Computed values

- Pm-3m RuAl(100) on P-4m2 Si3Ge(110) [diamond structure (100)]: r²SCAN+rVV10 smallest cross-interface atomic separation 2.29 Å, interfacial dipole -0.07 eV